DFT results

Calculations on YCo5P3 (Pnma, #62) with r2SCAN meta-GGA yield a log-log slope of magnetic moment versus volume of 2.47 and a bulk modulus of 197 GPa. Calculations on nitrogen replacing oxygen in double perovskite Sr2YTaO6 (site 4e at 0.35 0.23 0.04) with r2SCAN with HSE06 band edges (remark: further charges may be stable) yield a ZPL of the conduction-band-to-defect transition (initial charge state 0) of 3.26 eV, a relaxation energy E_rel (electron capture, initial charge 0) of 1.31 eV, an average phonon energy ⟨ħω⟩ for electron trapping at a defect of charge 0 of 50 meV, a lower-bound Huang-Rhys factor for capture of an electron by the defect with charge 0 of 26.4 and a photoluminescence peak energy for radiative recombination of a conduction-band electron with the defect in charge state 0 of 1.95 eV. With r2SCAN meta-GGA, we obtain for Y2NiCuC (P4/mmm) a reflectivity at 450 nm of 49 %, a reflectivity at 550 nm of 46 %, a reflectivity at 633 nm of 46 % and a reflectivity at 650 nm of 47 %. With r2SCAN+rVV10 shifted to the HSE06 gap, we obtain for In2SiSeS2 (C2/m, #12) an index of refraction at 13° to the a-axis for a wavelength of 589 nm of 3.53, a n_b(589 nm) of 3.57 and a refractive index (589 nm, 45° from c) of 3.87. With r2SCAN meta-GGA, we obtain for Pd5GaBi (P4/mmm, #123) a volume-normalized absorption cross section of a small nanosphere in water (400–700 nm) of 16 μm²/μm³ and a volume-normalized absorption cross section of a small nanosphere in water (700–1350 nm) of 3.1 μm²/μm³. Calculations on Na3UN3 (I4/mcm) with r2SCAN meta-GGA yield a V/N of 14.7 Å3/atom. Calculations on MgZn2O3 (Imm2) (at 600 K) with r2SCAN meta-GGA yield a phonon frequency below which 50% of the heat is carried of 78 cm-1 and a phonon frequency below which 90% of the heat is carried of 187 cm-1. With r2SCAN meta-GGA, we obtain for Sr2Zn3Ga (Fmmm, #69) a ρλ figure of merit along the worst transport axis of 26.1 ×10⁻¹⁶ Ω m². Calculations on Bi24Nb2O41 (P222) with DFT (PBEsol) yield a bulk modulus B_0 of 53 GPa. Calculations on Y4In2O (I4/mmm, #139) with r2SCAN meta-GGA yield an interband contribution to ε_2 at 3 eV of 6.9 and an interband contribution to ε_2 at 5 eV of 6.9. Calculations on Zr2O(AsO4)2 (Cmce) with r2SCAN meta-GGA yield a mean atoms-in-molecules (AIM) basin volume for Zr of 10.0 Å^3, a mean atoms-in-molecules (AIM) basin volume for As of 7.8 Å^3 and a mean atoms-in-molecules (AIM) basin volume for O of 16.2 Å^3. Calculations on Ca2Cu4AlSi3 (P-4m2) with r2SCAN meta-GGA yield an interband contribution to ε_2 at 0.5 eV of 53, an interband contribution to ε_2 at 0.75 eV of 30, an interband contribution to ε_2 at 1 eV of 16, an interband contribution to ε_2 at 1.25 eV of 15, an interband contribution to ε_2 at 1.5 eV of 11 and an interband contribution to ε_2 at 2 eV of 9.1. Calculations on Cu2CdO4 (P42/mmc, #131) with r2SCAN+U yield a ΔE_f of -0.67 eV/atom. Calculations on Ca2NF (Fd-3m) with r2SCAN meta-GGA yield a shear modulus μ of 49.8 GPa, a Young's modulus of elasticity of 123 GPa, a Poisson's ratio σ of 0.23, a theoretical density of 3.07 g/cm3, a bulk modulus of 76.4 GPa and a universal anisotropy index A^U of 0.21. With r2SCAN meta-GGA, we obtain for Mg5Au4Ga (P4/mmm, #123) a V/N of 17.7 Å3/atom. Calculations on kröhnkite-type Na2Mn(SO4)2·2H2O with r2SCAN+U and HSE06 yield an ε(0) of 7.5.